DFT-PBE run on ZnBaSbAs [P4/nmm] finished: ΔE_f = -0.70 eV atom⁻¹
DFT-r2SCAN run on CsFe2S3 [Cmcm] finished: ΔE_f = -0.96 eV atom⁻¹